Simulation summary

[DFT (r2SCAN)] Ag2OF in No. 74: plasma frequency = 0.30 eV, root-mean-square Fermi velocity = 1.35 ×10⁵ m/s, figure of merit ρ0λ = 837 ×10⁻¹⁶ Ω m², ħω_p,min = 0.20 eV, highest plasma frequency ωp in any direction = 0.37 eV, resistivity–mean free path product along the best axis = 541 ×10⁻¹⁶ Ω m²
[DFT (r2SCAN)] Zr2ScP in No. 63: plasma frequency = 2.54 eV, root-mean-square Fermi velocity = 3.15 ×10⁵ m/s, figure of merit ρ0λ = 25.1 ×10⁻¹⁶ Ω m², ħω_p,min = 1.52 eV, highest plasma frequency ωp in any direction = 3.51 eV, resistivity–mean free path product along the best axis = 13.9 ×10⁻¹⁶ Ω m²
[DFT (r2SCAN)] BiTl3Cs2 in No. 15: plasma frequency = 2.15 eV, root-mean-square Fermi velocity = 4.40 ×10⁵ m/s, figure of merit ρ0λ = 53.7 ×10⁻¹⁶ Ω m², ħω_p,min = 0.47 eV, highest plasma frequency ωp in any direction = 3.59 eV, resistivity–mean free path product along the best axis = 20.3 ×10⁻¹⁶ Ω m²
[DFT (r2SCAN)] Y3NiSn7 in Amm2: plasma frequency = 3.39 eV, root-mean-square Fermi velocity = 5.46 ×10⁵ m/s, figure of merit ρ0λ = 26.0 ×10⁻¹⁶ Ω m², ħω_p,min = 2.65 eV, highest plasma frequency ωp in any direction = 3.89 eV, resistivity–mean free path product along the best axis = 20.0 ×10⁻¹⁶ Ω m²
[DFT (r2SCAN)] Pt3Pr2Si5 in No. 72: plasma frequency = 3.05 eV, root-mean-square Fermi velocity = 5.39 ×10⁵ m/s, figure of merit ρ0λ = 30.7 ×10⁻¹⁶ Ω m², ħω_p,min = 2.33 eV, highest plasma frequency ωp in any direction = 3.46 eV, resistivity–mean free path product along the best axis = 24.8 ×10⁻¹⁶ Ω m²
[DFT (r2SCAN)] AlZn11La in No. 12: plasma frequency = 5.51 eV, root-mean-square Fermi velocity = 9.01 ×10⁵ m/s, figure of merit ρ0λ = 15.6 ×10⁻¹⁶ Ω m², ħω_p,min = 4.91 eV, highest plasma frequency ωp in any direction = 6.52 eV, resistivity–mean free path product along the best axis = 11.7 ×10⁻¹⁶ Ω m²
[r2SCAN+rVV10] MgY2Te3 in No. 167: plasma frequency = 2.82 eV, root-mean-square Fermi velocity = 4.90 ×10⁵ m/s, figure of merit ρ0λ = 31.3 ×10⁻¹⁶ Ω m², ħω_p,min = 2.64 eV, highest plasma frequency ωp in any direction = 3.15 eV, resistivity–mean free path product along the best axis = 25.9 ×10⁻¹⁶ Ω m²
[DFT (r2SCAN)] Sc2RuAu in Fm-3m: plasma frequency = 5.86 eV, root-mean-square Fermi velocity = 6.61 ×10⁵ m/s, figure of merit ρ0λ = 9.81 ×10⁻¹⁶ Ω m²
[DFT (r2SCAN)] AlSc4C2Sb in No. 187: plasma frequency = 4.38 eV, root-mean-square Fermi velocity = 6.79 ×10⁵ m/s, figure of merit ρ0λ = 20.7 ×10⁻¹⁶ Ω m², ħω_p,min = 0.46 eV, highest plasma frequency ωp in any direction = 5.36 eV, resistivity–mean free path product along the best axis = 14.0 ×10⁻¹⁶ Ω m²
[DFT (r2SCAN)] IrRu2W in No. 40: plasma frequency = 4.67 eV, root-mean-square Fermi velocity = 4.24 ×10⁵ m/s, figure of merit ρ0λ = 11.2 ×10⁻¹⁶ Ω m², ħω_p,min = 4.49 eV, highest plasma frequency ωp in any direction = 4.81 eV, resistivity–mean free path product along the best axis = 10.8 ×10⁻¹⁶ Ω m²
[DFT (r2SCAN)] PdScSb in No. 186: plasma frequency = 1.10 eV, root-mean-square Fermi velocity = 2.72 ×10⁵ m/s, figure of merit ρ0λ = 181 ×10⁻¹⁶ Ω m², ħω_p,min = 0.77 eV, highest plasma frequency ωp in any direction = 1.23 eV, resistivity–mean free path product along the best axis = 170 ×10⁻¹⁶ Ω m²
[DFT (r2SCAN)] Ga3Pd2Ca4 in No. 12: plasma frequency = 3.39 eV, root-mean-square Fermi velocity = 4.90 ×10⁵ m/s, figure of merit ρ0λ = 23.1 ×10⁻¹⁶ Ω m², ħω_p,min = 2.91 eV, highest plasma frequency ωp in any direction = 4.07 eV, resistivity–mean free path product along the best axis = 17.4 ×10⁻¹⁶ Ω m²
[DFT (r2SCAN)] Al3Ni12Zr in No. 123: plasma frequency = 2.85 eV, root-mean-square Fermi velocity = 2.47 ×10⁵ m/s, figure of merit ρ0λ = 19.3 ×10⁻¹⁶ Ω m², ħω_p,min = 2.11 eV, highest plasma frequency ωp in any direction = 3.15 eV, resistivity–mean free path product along the best axis = 15.7 ×10⁻¹⁶ Ω m²
[DFT (r2SCAN)] ZnPd5Ti6 in No. 65: plasma frequency = 4.09 eV, root-mean-square Fermi velocity = 3.47 ×10⁵ m/s, figure of merit ρ0λ = 10.8 ×10⁻¹⁶ Ω m², ħω_p,min = 3.68 eV, highest plasma frequency ωp in any direction = 4.58 eV, resistivity–mean free path product along the best axis = 9.30 ×10⁻¹⁶ Ω m²
[DFT (r2SCAN)] ScCu3Si2 in Immm: plasma frequency = 3.55 eV, root-mean-square Fermi velocity = 4.96 ×10⁵ m/s, figure of merit ρ0λ = 21.1 ×10⁻¹⁶ Ω m², ħω_p,min = 2.71 eV, highest plasma frequency ωp in any direction = 4.56 eV, resistivity–mean free path product along the best axis = 13.3 ×10⁻¹⁶ Ω m²
[DFT (r2SCAN)] CrFe3Rh12 in P4/mmm: plasma frequency = 4.91 eV, root-mean-square Fermi velocity = 3.96 ×10⁵ m/s, figure of merit ρ0λ = 8.95 ×10⁻¹⁶ Ω m², ħω_p,min = 4.35 eV, highest plasma frequency ωp in any direction = 5.17 eV, resistivity–mean free path product along the best axis = 8.20 ×10⁻¹⁶ Ω m²